Calculated properties

We ran r2SCAN+rVV10 on cubic YZn(100) deposited on cubic CaO(100), lattice match 2 (remark: this method failed a lab check: work of separation) and found that its work of separation is 1.58 J/m².
We ran r2SCAN meta-GGA on Li₃Ta₁₂O₃₁ (space group Pm) and found that its theoretical band gap with spin-orbit coupling is 0.00 eV.
We ran HSE06 hybrid DFT on RbClF2 (space group P63/mmc) and found that its theoretical band gap is 5.3 eV.
When Ni2Pd2Sn3 (space group Amm2) is calculated with vdW-DF2 (remark: doubtful: it relaxed to a cell whose proportions differ from the given one's by over 8%), the theoretical band gap is 0.0 eV.
When Ag2CuPSe4 (space group I-4) is calculated with r2SCAN meta-GGA, the mean Bader charge (Ag) is 0.36 e, the mean Bader charge (Cu) is 0.44 e, the mean Bader charge (P) is 0.50 e and the mean Bader charge (Se) is -0.41 e.
When ZnBiSb (space group P4₁2₁2) is calculated with HSE06 hybrid DFT, the theoretical least direct gap is 1.14 eV.
When Cu2In2SiS6 (space group Cc) is calculated with r2SCAN shifted to the HSE06 gap, the refractive index at 589 nm (along b) is 2.84, the refractive index at 589 nm (along a) is 2.85 and the refractive index at 589 nm (perpendicular to the ab plane) is 2.86.
When SmNpN₂Te (space group P2₁/m) is calculated with r2SCAN meta-GGA, the site moments without 4f moments (Np) is 1.83 μB and the site moments without 4f moments (Te) is -0.06 μB.
When Ca₂CuZn₂P₃ (space group P6₃/mmc) (at a temperature of 300 K) is calculated with r2SCAN meta-GGA, the lattice thermal conductivity is 5.5 W/(m K), the isotopically pure lattice thermal conductivity is 5.7 W/(m K), the lattice thermal conductivity in 100 nm grains is 3.6 W/(m K), the lattice thermal diffusivity is 2.7 mm²/s, the isochoric heat capacity is 2.03 MJ/(m³ K) and the heat capacity weighted anharmonic linewidth percent of frequency is 2.0.
We ran r2SCAN meta-GGA on CsRb₂Cu₂Cl₆ (space group C2/m) and found that its Curie temperature is 12 K, its mean field temperature is 50 K, its Curie Weiss temperature is 50 K and its magnon bandwidth is 107 meV.
When RbKCO₃ (space group C2/c) is calculated with r2SCAN meta-GGA, the electron mass (at 3° from c) is 0.45 m_e, the electron mass (at 3° from the normal to the bc plane) is 0.62 m_e and the electron mass (along b) is 0.63 m_e.
We ran HSE06 hybrid DFT on strontium substituting for lanthanum neighboring strontium substituting for lanthanum in A-lanthanum sesquioxide (remark: the host may rearrange around Sr_La–Sr_La(+1); a lower state of Sr_La–Sr_La(+1) may be missing; shallow levels aren't counted) and found that its highest stable charge is 1 e.
When a MoAl₅ contact to GaN(0001) is calculated with r2SCAN with HSE06 band edges (remark: this method failed its lab check), the electron barrier is 0.84 eV and the hole barrier is 2.31 eV.
When Y₂O(CN₂)₂ (space group C2/c) (at a temperature of 600 K) is calculated with r2SCAN meta-GGA, the lattice thermal conductivity within one 100 nm grain (a) is 2.0 W/(m K), the lattice thermal conductivity within one 100 nm grain (b) is 2.0 W/(m K) and the lattice thermal conductivity within one 100 nm grain (c) is 2.3 W/(m K).
We ran r2SCAN meta-GGA on Zr₂Ni₂GaSb (space group I-42d) and found that its gap slope with pressure is 7.2 meV/GPa, its theoretical gap slope with log volume is -0.99 eV, its theoretical least direct gap slope with log volume is -0.99 eV and its hydrostatic bulk modulus is 136 GPa.
We ran r2SCAN with HSE06 band edges on an AuCu contact to 4H-SiC(000-1) (remark: this method failed its lab check) and found that its electron barrier is 1.38 eV and its hole barrier is 1.76 eV.
When Ca₂NiF₆ (space group P4₂/mnm) is calculated with HSE06 hybrid DFT, the theoretical least direct gap is 6.57 eV.
When C₁₆H₁₇ClO (space group P-1) is calculated with HSE06 hybrid DFT, the theoretical band gap is 4.1 eV.
We ran r2SCAN meta-GGA on La₂Au₂S₅O (space group P1) and found that its volume is 23 Å³/atom.
We ran HSE06 hybrid DFT on BaGaON (space group Pca2₁) and found that its electronic permittivity is 4.41, its refractive index is 2.10, its birefringence is 0.062, its reflectance below the gap is 0.126 and its electronic polarisability is 8.21 Å³ per formula unit.
We ran HSE06 + spin-orbit coupling on conduction electrons in C₄H₆ClCuN₁₀ (space group P2/c) (remark: The electrons are so heavy that they may hop rather than move in bands, which the calculation assumes) and found that its Seebeck coefficient at 300 K (doping 1e+18 per cm³) is -682 μV/K, its Seebeck coefficient at 300 K (doping 1e+19 per cm³) is -484 μV/K, its Seebeck coefficient at 300 K (doping 1e+20 per cm³) is -286 μV/K and its Seebeck coefficient at 300 K (doping 1e+21 per cm³) is -92 μV/K.
We ran r2SCAN+U on SrCu4TiO(PO4)4 (space group P4212) and found that its Curie Weiss temperature is -11 K.
We ran r2SCAN with HSE06 band edges on interstitial Bi in Bi2Te2O5(TeO3)2 (space group P21/c) (in the growth that favours it most) (remark: further charges may be stable) and found that its formation energy with Fermi level in mid gap is 3.60 eV.
We ran r2SCAN meta-GGA on Sr₂Pt₄InSn₃ (space group P-4m2) and found that its permittivity at 633 nm (ε1) is -5.2 and its permittivity at 633 nm (ε2) is 14.